With r²SCAN, we obtain for ThMo₂Ge₂C [P4/mmm] a unit-cell volume of 99.66 Å³ and a number of formula units Z of 1.
Calculations on Ca2Ni3Ge2Si2 [P-4m2] with r²SCAN yield a unit-cell volume (Z = 1) of 153.9 Å³.
With PBEsol, we obtain for ScAlN₂ [P3m1] a unit-cell volume (8 atoms) of 98.15 Å³.
Calculations on aluminum sulfide [Cmc2₁] with optB88-vdW yield a unit-cell volume of 396.4 Å³ and a number of formula units Z of 4.
With r²SCAN, we obtain for La2O2Te [I4/mmm] a unit-cell volume of 224.6 Å³, a number of atoms in the cell of 10 and a volume per atom of 22.46 Å³.
With MACE-MPA-0 (machine-learned potential), we obtain for MgHfCuZn [F4̄3m] a unit-cell volume (Z = 4) of 266.1 Å³ and a volume per atom of 16.63 Å³.
With PBEsol, we obtain for GaAlP2 [P3m1] a unit-cell volume (12 atoms) of 243.5 Å³.
With GAM, we obtain for La₈As₃NS₃ [R3̄m] a unit-cell volume (hexagonal axes) of 1326 Å³ and a number of atoms in the cell of 45.
Calculations on Ca₄N₂HI [R3̄m] with PBE0+SOC yield a unit-cell volume (hexagonal axes, 24 atoms) of 464.8 Å³.
Calculations on Zn₅S₄Te [I4̄m2] with SevenNet-l3i5 (machine-learned potential) yield a unit-cell volume of 439.8 Å³, a number of formula units Z of 2 and a volume per atom of 21.99 Å³.
With LDA, we obtain for WMo₂Cr [F4̄3m] a unit-cell volume (16 atoms) of 226.3 Å³.
Calculations on BaSr [Cmmm] with WC yield a unit-cell volume of 205.6 Å³, a number of atoms in the cell of 4 and a volume per atom of 51.41 Å³.
Calculations on PdMn₂O₄ [Pbam] with PBE+U yield a unit-cell volume of 157.1 Å³, a number of formula units Z of 2 and a volume per atom of 11.22 Å³.
With PET-MAD-S 1.6 (machine-learned potential), we obtain for Pb₃Sn₂S₂Se₃ [R3m] a unit-cell volume (hexagonal axes) of 828.4 Å³ and a number of formula units Z of 3.
Calculations on BaAg₂PbSi [I4mm] with PBEsol yield a unit-cell volume of 242.9 Å³ and a number of atoms in the cell of 10.
Calculations on Y₂GaP₃ [P3m1] with r²SCAN+rVV10 yield a unit-cell volume (78 atoms) of 1709 Å³.